Sc2HfO2 (Immm, #71), fixed Sc2HfN2 cell; AM05; density of states within about 0.2 eV of the Fermi level: 0.691 states/eV per atom
Ag2O (R-3m, #166), under biaxial strain of +1.2% in the (0001) plane; DFT (PBEsol); density of states within about 0.2 eV of the Fermi level: 0.696 states/eV per atom; energy relative to the unstrained cell: 0.916 meV/atom; mean in-plane stress, positive in tension: 1.088 GPa
Mo2TiSi3 (Amm2, #38), under uniaxial strain of -0.75% in the [010] direction; hybrid DFT (HSE06); density of states within about 0.2 eV of the Fermi level: 0.084 states/eV per atom; energy relative to the unstrained cell: 0.838 meV/atom; uniaxial stress, positive in tension: -2.563 GPa
Y3RhPd2In2Sn (Amm2), (010) surface, 13.2 Å film; HSE12s; density of states within about 0.2 eV of the Fermi level: 0.537 states/eV per atom